Simulation summary

Compound; Symmetry; Functional; Remark; net magnetic moment per f.u. [μ_B]
La3SmFe2Ga2O12; R32; r2SCAN; 4f moments left out; 0.00
PuCeLa2N4; P2/m; r2SCAN; -; 0.00
Mn3NiAs2; Pmc21; r2SCAN; -; 0.00
Cu2Be3O5; I-4m2; r2SCAN+U; -; 0.00